Simulation summary

| compound | symmetry | functional | result |
|---|---|---|---|
| CrMn<sub>3</sub>O<sub>8</sub> | No. 12 | GGA-PBE | volume of the conventional unit cell (24 atoms) 226.8 Å³ |
| MgCdHg<sub>2</sub>S<sub>4</sub> | No. 6 | optB88-vdW | cell volume V 205.8 Å³; number of atoms in the cell 8 |
| Mn4Co3 | R-3 | r²SCAN | volume of the conventional unit cell (hexagonal axes, 42 atoms) 499.4 Å³ |
| B2 PdIn | - | PET-OMAD-S (machine-learned potential) | unit cell volume (Z = 1) 34.26 Å³; volume per atom 17.13 Å³ |
| MoMnAs | No. 131 | GGA-PBEsol | unit cell volume (Z = 2) 88.50 Å³; volume per atom 14.75 Å³ |
| Y3MgN2 | P63/mmc | r²SCAN | unit-cell volume 235.2 Å³; number of formula units Z 2 |
| Ag<sub>8</sub>In<sub>8</sub>NTe<sub>15</sub> | No. 5 | HSEsol | volume of the conventional unit cell 1992 Å³; number of formula units Z 2 |
| Cs<sub>2</sub>YCuBr<sub>6</sub> | No. 225 | r²SCAN+rVV10 | conventional cell volume 1285 Å³; number of atoms in the cell 40; volume per atom 32.12 Å³ |
| Li<sub>2</sub>CuAl | No. 216 | GGA-PBEsol | cell volume (16 atoms) 214.2 Å³; volume per atom 13.39 Å³ |
| cubic PbZrO3 | Pm-3m | DFT-LDA | cell volume V (5 atoms) 69.32 Å³; volume per atom 13.86 Å³ |
| Sb<sub>2</sub>Ga<sub>3</sub>AlP<sub>6</sub> | No. 1 | PET-OMat-S (machine-learned potential) | unit cell volume 266.9 Å³; number of formula units Z 1; volume per atom 22.24 Å³ |
| copper(II) orthovanadate | No. 166 | r²SCAN+U | unit cell volume (hexagonal axes, Z = 3) 424.7 Å³; volume per atom 10.89 Å³ |
| In<sub>2</sub>SiGeO<sub>7</sub> | No. 4 | r²SCAN | volume of the conventional unit cell 271.9 Å³; number of formula units Z 2 |
| Sc2TaNbO8 | Cm | DFT-LDA | unit cell volume (24 atoms) 318.6 Å³; volume per atom 13.27 Å³ |
| C54-titanium disilicide | - | GGA-PBEsol | unit cell volume (24 atoms) 332.9 Å³ |
| AuGaBrI<sub>3</sub> | No. 1 | r²SCAN+D3(BJ) | unit cell volume 221.9 Å³; number of formula units Z 1; volume per atom 36.99 Å³ |
| SrMgSn | No. 62 | GGA-PBEsol | unit-cell volume 345.0 Å³; number of atoms in the cell 12 |
| wurtzite indium phosphide | No. 186 | r²SCAN+rVV10 | unit cell volume (4 atoms) 102.0 Å³; volume per atom 25.49 Å³ |
| PdZn5 | Cmmm | r²SCAN | cell volume V (12 atoms) 166.6 Å³; volume per atom 13.89 Å³ |
| IrRhPt<sub>4</sub>Al<sub>6</sub> | No. 139 | rev-vdW-DF2 | volume of the unit cell (24 atoms) 344.7 Å³ |
| beryllium peroxide | No. 205 | GGA-PBEsol | unit-cell volume 77.81 Å³; number of atoms in the cell 12; volume per atom 6.484 Å³ |
| boron nitride | No. 187 | rev-vdW-DF2 | unit cell volume (4 atoms) 35.63 Å³; volume per atom 8.906 Å³ |
| Ba<sub>2</sub>SrWO<sub>6</sub> | No. 148 | r²SCAN | volume of the unit cell (hexagonal axes, 30 atoms) 475.5 Å³ |
| In<sub>2</sub>Al<sub>3</sub>N<sub>5</sub> | No. 119 | HSE | volume of the unit cell (20 atoms) 244.6 Å³ |